{"compound": "Ba3Rh4Zn4", "space_group": "#217", "method": "r2SCAN", "interband ε2 (3 eV)": 9.1, "interband ε2 (5 eV)": 5.2}